First-principles data

AgCuRuF6 [P42nm] was studied in HSE06 hybrid DFT, where its computed least direct gap equals 0.79 eV. LaMg₂ZnP₃ [P6₃/mmc, hexagonal] was studied in HSE06 hybrid DFT, where its computed least direct gap equals 2.02 eV and its computed band gap with spin-orbit coupling equals 1.08 eV. AgTi₄(PO₄)₆ [P1̄, triclinic] was studied in r2SCAN meta-GGA, where its computed least direct gap equals 0.35 eV. Within HSE06 hybrid DFT, Na₂Ni₃Se₄ [Fmmm, orthorhombic] is found to have a computed least direct gap of 1.39 eV, a computed band gap with spin-orbit coupling of 1.09 eV and a computed least direct gap with spin-orbit coupling of 1.38 eV. Within HSE06 hybrid DFT, Ti₂VS₆ [P1̄, triclinic] is found to have a computed least direct gap of 0.52 eV. Within HSE06 hybrid DFT, C₈H₁₆BaN₄O₉S₂ [P1̄, triclinic] is found to have a computed least direct gap of 3.99 eV and a computed band gap with spin-orbit coupling of 3.96 eV. Within HSE06 hybrid DFT, Rb₂KTe₃ [Pbam, orthorhombic] is found to have a computed least direct gap of 0.96 eV and a computed band gap with spin-orbit coupling of 0.86 eV. Li₃LaBi₂Te₂O₁₂ [I4₁/acd, tetragonal] was studied in HSE06 hybrid DFT, where its computed least direct gap equals 4.25 eV.